{"compound": "B4SbAs3", "space_group": "P-43m, no. 215", "method": "PET-MAD-S 1.6 (machine-learned potential)", "volume of the unit cell [Å³]": 118.3, "number of atoms in the cell": 8}
{"compound": "Si3As2S3", "space_group": "Fm-3m, no. 225", "method": "r2SCAN+rVV10", "volume of the unit cell (128 atoms) [Å³]": 3905}
{"compound": "Rh4InSb3", "space_group": "Pm, no. 6", "method": "DFT (r2SCAN)", "volume of the unit cell (8 atoms) [Å³]": 148.8}
{"compound": "HfSiO4", "space_group": "I-4m2", "method": "MACE-MPA-0 (machine-learned potential)", "volume of the unit cell (Z = 2) [Å³]": 137.7}
{"compound": "Y2PtGe", "space_group": "P21/m", "method": "DFT (r2SCAN)", "volume of the unit cell (Z = 2) [Å³]": 182.8}
{"compound": "RuP", "space_group": "Immm, no. 71", "method": "PET-MAD-S 1.6 (machine-learned potential)", "volume of the unit cell [Å³]": 107.2, "number of formula units Z": 4, "volume per atom [Å³]": 13.41}
{"compound": "Sr6HfO8", "space_group": "Fm-3m", "method": "DFT (r2SCAN)", "volume of the unit cell (60 atoms) [Å³]": 1040}
{"compound": "LuMn2Sb2", "space_group": "P-3m1, no. 164", "method": "AM05+U", "volume of the unit cell (5 atoms) [Å³]": 110.6}
{"compound": "Mg6Be24Se25S5", "space_group": "Pm, no. 6", "method": "r2SCAN+rVV10", "volume of the unit cell (Z = 1) [Å³]": 1039}
{"compound": "Cu2HgSnS4", "space_group": "Pmn2_1, no. 31", "method": "DFT-PBEsol", "volume of the unit cell [Å³]": 333.0, "number of formula units Z": 2}
{"compound": "Sr3Au4Ge4", "space_group": "Immm, no. 71", "method": "DFT (r2SCAN)", "volume of the unit cell (Z = 2) [Å³]": 524.0}
{"compound": "Tl2BeIn4F8", "space_group": "P-4n2", "method": "r2SCAN+rVV10", "volume of the unit cell [Å³]": 628.8, "number of atoms in the cell": 30}